GFN1-xTB (tight binding) run on AlB3N2P2 [P3m1] finished: unit cell volume (8 atoms) = 83.89 Å³
GGA-PBEsol run on Sc2MoC2 [C2/c] finished: conventional cell volume (20 atoms) = 273.7 Å³, volume per atom = 13.69 Å³